DFT results

crystal  symmetry  case  method  remark  result
LaScO3/Sr0.5Pb0.5Zr0.25Hf0.75O3 heterojunction, coherently strained to (001)-oriented LaScO3  -  -  a dielectric-dependent hybrid + spin-orbit coupling  this method failed a lab check: barrier for electrons  electron barrier from the first layer into the second -1.116 eV
tetragonal CuNpAsO  #129  -  hybrid DFT (HSE06)  -  net moment 0.77 μB per atom
ZnTe(001)/Ni3Sb interface  -  -  r²SCAN with HSE06 band edges  this method failed its lab check  electron barrier 1.20 eV; hole barrier 0.76 eV
orthorhombic VTi3O8  #21  -  DFT (r2SCAN)  -  net moment 0.08 μB per atom
monoclinic NbHfS4  #12  -  r²SCAN+rVV10  -  nearest neighbours (Nb–S) 2.48 Å; nearest neighbours (Hf–S) 2.52 Å
monoclinic Ca2TiO9P2  #9  -  DFT (r2SCAN)  -  elastic constant (C11) 205 GPa; elastic constant (C12) 67.1 GPa; elastic constant (C13) 72.2 GPa; elastic constant (C22) 219 GPa; elastic constant (C23) 83.4 GPa; elastic constant (C33) 128 GPa
calcite-type scandium orthoborate  -  holes in the valence band  r²SCAN + spin-orbit coupling  -  Seebeck coefficient at 300 K (doping 1e+18 per cm³) 771 μV/K; Seebeck coefficient at 300 K (doping 1e+19 per cm³) 573 μV/K; Seebeck coefficient at 300 K (doping 1e+20 per cm³) 376 μV/K; Seebeck coefficient at 300 K (doping 1e+21 per cm³) 189 μV/K
ThCr2Si2-type Ni2SmAs2  -  -  DFT (r2SCAN)  -  density 8.52 g/cm³; energy above competing phases 29 meV/atom; states at Fermi level 0.35 per eV per atom
tetragonal PdMoTi6  #139  -  DFT (r2SCAN)  -  largest spin moment within a sphere 0.87 μB
orthorhombic MgSnN2 (magnesium tin nitride)  #33  interstitial hydrogen, in the growth that favours it most  r²SCAN with HSE06 band edges  -  formation energy with Fermi level at valence band top (charge +1) -0.62 eV; formation energy with Fermi level at valence band top (charge 0) 1.62 eV
WSe2(0001) (P6_3/mmc)/MgPSe3(0001) (R-3) stack  -  -  r²SCAN+rVV10 with HSE06 band edges  -  valence offset (film less substrate) 1.66 eV; conduction offset (film less substrate) 0.07 eV
orthorhombic TiGeO4  #65  neodymium dopant on a titanium site  r²SCAN with HSE06 band edges  4f levels left out  transition level above valence band (+1/-1) 0.53 eV; transition level below conduction band (+1/-1) 2.36 eV
tetragonal GaNi6As  #123  -  DFT (r2SCAN)  -  colour CIELAB (L*) 86; colour CIELAB (a*) -1; colour CIELAB (b*) 7; colour CIELAB (C*) 7
YbLuO2Cl2  P2/m  -  HSE06+D3(BJ)  4f levels left out  computed band gap 6.05 eV
orthorhombic Sn2MgCaO6  #31  -  BLYP  doubtful: it includes the strain energy of another functional's geometry  energy of formation -2.04 eV per atom
Ac2AgPuO8  P-1  -  DFT (r2SCAN)  -  other spins edge below the valence band top 0.01 eV; other spins edge above the conduction band bottom 0.21 eV
monoclinic Co4Si5  #11  -  DFT (r2SCAN)  -  permittivity at 633 nm (ε1) 12; permittivity at 633 nm (ε2) 17
monoclinic TiGaLaO5  #15  electron transport  r²SCAN + spin-orbit coupling  -  Seebeck coefficient at 900 K (doping 1e+18 per cm³) -825 μV/K; Seebeck coefficient at 900 K (doping 1e+19 per cm³) -627 μV/K; Seebeck coefficient at 900 K (doping 1e+20 per cm³) -430 μV/K; Seebeck coefficient at 900 K (doping 1e+21 per cm³) -239 μV/K
monoclinic PuNaRb2Cl6  #14  -  r²SCAN+rVV10  -  site moments (Pu) 4.70 μB
CsPuSbO6  Imma  -  DFT (r2SCAN)  -  energy above hull 40 meV/atom; cohesive energy 4.77 eV/atom; density 6.49 g/cm³; formation energy with spin-orbit coupling -2.208 eV/atom
SnTa2O6  C2/c  -  hybrid DFT (HSE06)  -  computed smallest direct gap 3.147 eV
ferroelectric orthorhombic hafnium dioxide  -  complex of a titanium dopant on a hafnium site and an aluminum dopant on a hafnium site  DFT (r2SCAN)  Al_Hf–Ti_Hf(-8) may not be converged; some electrons of Al_Hf–Ti_Hf(-8) may be the host's own  transition level above valence band (-3/-8) 5.12 eV
tetragonal Be2SeS  #122  selenium vacancy, in the growth that favours it most  r²SCAN with HSE06 band edges  further charges may be stable  formation energy with Fermi level at valence band top (charge +2) -0.90 eV; formation energy with Fermi level at valence band top (charge +1) 1.06 eV; formation energy with Fermi level at valence band top (charge 0) 3.17 eV
triclinic Co3OF5  #2  -  r²SCAN+U  -  mean field temperature 337 K; Curie Weiss temperature -271 K
trigonal MnBaP2Se8  #147  -  SevenNet-l3i5 (machine-learned potential)  -  bulk modulus 7 GPa
tetragonal BiOSe  #139  -  DFT (r2SCAN)  -  electronic permittivity 11.2; ionic permittivity 77.1; refractive index 3.35; birefringence 0.410; reflectance below the gap 0.292; electronic polarisability 11.4 Å³ per formula unit
tetragonal SnBeAg2Te4  #121  -  hybrid DFT (HSE06)  -  computed least direct gap 0.30 eV
monoclinic RuMgO4  #13  -  DFT (r2SCAN)  -  mean distance from Ru to its 6 nearest neighbours 1.905 Å
hexagonal AgBaP  #194  (10-12) surface, outermost layer AgP, subsurface 2 Ba  r²SCAN+rVV10  -  outer atoms move out from slab middle (P) -0.27 Å; outer atoms move out from slab middle (Ag) -0.20 Å
Pb3STe2  Immm  +1.5% biaxial strain in the (010) plane  DFT (PBEsol)  -  volume 31.6 Å³ per atom
orthorhombic Fe2Sr3O5  #71  at 4 GPa  SevenNet-l3i5 (machine-learned potential)  -  volume 14.4 Å³ per atom
trigonal CdCs3Ge2Br9  #164  -  r²SCAN+rVV10  -  mean Bader basin volume (Cs) 39.0 Å³; mean Bader basin volume (Cd) 16.7 Å³; mean Bader basin volume (Ge) 16.7 Å³; mean Bader basin volume (Br) 36.9 Å³